DFT results

Within a learned potential, harmonic, on a structure that the potential relaxed and DFT didn't, the bismuth fluoride BiF [P-3m1, No. 164] is found to have a lowest Γ-point optical phonon frequency from a machine-learned potential (negative if imaginary) of -99 cm^-1, a MLIP highest zone-center phonon frequency without the non-analytical correction of 450 cm^-1, a phonon ω_min over cell-doubling q (ML potential, < 0 if imaginary) of -99 cm^-1, a most negative phonon frequency (MLIP, 0 if no imaginary modes) of -99 cm^-1 and a phonon ω_max (MLIP) of 458 cm^-1. Within a learned potential, harmonic, on a structure that the potential relaxed and DFT didn't, ScBSe3 [R-3c, No. 167] (element: B) is found to have a lowest Γ-point optical phonon frequency from a machine-learned potential (negative if imaginary) of 50 cm^-1, a MLIP highest zone-center phonon frequency without the non-analytical correction of 739 cm^-1, a phonon ω_min over cell-doubling q (ML potential, < 0 if imaginary) of 50 cm^-1, a most negative phonon frequency (MLIP, 0 if no imaginary modes) of 0 cm^-1, a phonon ω_max (MLIP) of 781 cm^-1 and an average vibrational frequency calculated with a machine-learned force field of 247 cm^-1. Na3PO4 [Pnma, No. 62] was studied in a learned potential, harmonic, on a structure that the potential relaxed and DFT didn't, where its lowest Γ-point optical phonon frequency from a machine-learned potential (negative if imaginary) equals 63 cm^-1, its MLIP highest zone-center phonon frequency without the non-analytical correction equals 1109 cm^-1, its phonon ω_min over cell-doubling q (ML potential, < 0 if imaginary) equals 48 cm^-1, its most negative phonon frequency (MLIP, 0 if no imaginary modes) equals 0 cm^-1, its phonon ω_max (MLIP) equals 1134 cm^-1 and its average vibrational frequency calculated with a machine-learned force field equals 392 cm^-1. Ir2BeSi [Fm-3m] was studied in a learned potential, harmonic, on a structure that the potential relaxed and DFT didn't, where its lowest Γ-point optical phonon frequency from a machine-learned potential (negative if imaginary) equals 176 cm^-1, its MLIP highest zone-center phonon frequency without the non-analytical correction equals 381 cm^-1, its phonon ω_min over cell-doubling q (ML potential, < 0 if imaginary) equals 82 cm^-1, its most negative phonon frequency (MLIP, 0 if no imaginary modes) equals 0 cm^-1, its phonon ω_max (MLIP) equals 521 cm^-1 and its average vibrational frequency calculated with a machine-learned force field equals 249 cm^-1. Within a learned potential, harmonic, on a structure that the potential relaxed and DFT didn't, Nb3Mo3BeSn2 intermetallic [P-62m, No. 189] (element: Sn) is found to have a lowest Γ-point optical phonon frequency from a machine-learned potential (negative if imaginary) of 99 cm^-1, a MLIP highest zone-center phonon frequency without the non-analytical correction of 622 cm^-1, a phonon ω_min over cell-doubling q (ML potential, < 0 if imaginary) of 43 cm^-1, a most negative phonon frequency (MLIP, 0 if no imaginary modes) of 0 cm^-1, a phonon ω_max (MLIP) of 626 cm^-1 and an average vibrational frequency calculated with a machine-learned force field of 218 cm^-1. Within a learned potential, harmonic, on a structure that the potential relaxed and DFT didn't, CsON3H2 [Pnma, No. 62] is found to have a lowest Γ-point optical phonon frequency from a machine-learned potential (negative if imaginary) of 10 cm^-1, a MLIP highest zone-center phonon frequency without the non-analytical correction of 3553 cm^-1, a phonon ω_min over cell-doubling q (ML potential, < 0 if imaginary) of 6 cm^-1, a most negative phonon frequency (MLIP, 0 if no imaginary modes) of 0 cm^-1, a phonon ω_max (MLIP) of 3593 cm^-1 and an average vibrational frequency calculated with a machine-learned force field of 796 cm^-1.